Task: estimate the DFT-r2SCAN result for Ta3Co (space group No. 223).
Answer: lightness in the CIE L*a*b* color space 86, CIELAB red-green coordinate a* 0.00, b* -1 and C*ab 1

Q: What does r2SCAN+rVV10 give for Ca2LaSe3 (space group No. 71)?
A: The lightness in the CIE L*a*b* color space is 35, the CIELAB red-green coordinate a* is 5, the b* is -13 and the C*ab is 14.

Q: What does DFT-r2SCAN give for La2MgRh5B2 (space group P4/mbm)?
A: The lightness in the CIE L*a*b* color space is 73, the CIELAB red-green coordinate a* is 1, the b* is 1 and the C*ab is 1.

Q: What does DFT-r2SCAN give for Ca2Pt3ZnGe4 (space group No. 115)?
A: The lightness in the CIE L*a*b* color space is 78, the CIELAB red-green coordinate a* is 1, the b* is 11 and the C*ab is 11.

Task: estimate the DFT-r2SCAN result for La2Ag3Au4 (space group No. 69).
Answer: lightness in the CIE L*a*b* color space 78, CIELAB red-green coordinate a* 2, b* 8 and C*ab 8

Q: What does DFT-r2SCAN give for Y2Pd3Al (space group No. 194)?
A: The lightness in the CIE L*a*b* color space is 81, the CIELAB red-green coordinate a* is 1, the b* is 3 and the C*ab is 3.

Q: What does DFT-r2SCAN give for Y2Rh9B6 (space group No. 191)?
A: The lightness in the CIE L*a*b* color space is 74, the CIELAB red-green coordinate a* is 2, the b* is 8 and the C*ab is 9.

Task: estimate the DFT-r2SCAN result for WIr2Pt (space group No. 40).
Answer: lightness in the CIE L*a*b* color space 81, CIELAB red-green coordinate a* -1, b* -2 and C*ab 2

Q: What does DFT-r2SCAN give for Ru2GaB (space group No. 63)?
A: The lightness in the CIE L*a*b* color space is 77, the CIELAB red-green coordinate a* is 2, the b* is 0.00 and the C*ab is 2.

Q: What does r2SCAN+rVV10 give for LaY4Te5 (space group No. 71)?
A: The lightness in the CIE L*a*b* color space is 57, the CIELAB red-green coordinate a* is 17, the b* is 29 and the C*ab is 34.

Task: estimate the DFT-r2SCAN result for MgAg2Zn3 (space group C2/m).
Answer: lightness in the CIE L*a*b* color space 90, CIELAB red-green coordinate a* 1, b* -1 and C*ab 1

Q: What does DFT-r2SCAN give for TiNbGe (space group No. 129)?
A: The lightness in the CIE L*a*b* color space is 76, the CIELAB red-green coordinate a* is 2, the b* is -2 and the C*ab is 3.